crystal  method  remark  result
MoS2 on ZrSe2  r2SCAN+rVV10 with HSE06 band edges  this method failed a lab check: barrier for holes  valence band offset of ZrSe2 with respect to MoS2 0.266 eV
PtS2 on MoO3  r2SCAN+rVV10 with HSE06 band edges  unreliable, as it has next to no gap; this method failed a lab check: barrier for holes  valence band offset of MoO3 with respect to PtS2 -2.579 eV
bilayer with MoO3 on top of BiOI  r2SCAN+rVV10 with HSE06 band edges  unreliable, as it has next to no gap; this method failed a lab check: barrier for holes  valence band offset of BiOI with respect to MoO3 2.30 eV
PbFI on ZrNBr  r2SCAN+rVV10 with HSE06 band edges  this method failed a lab check: barrier for holes  valence band offset of ZrNBr with respect to PbFI -0.0462 eV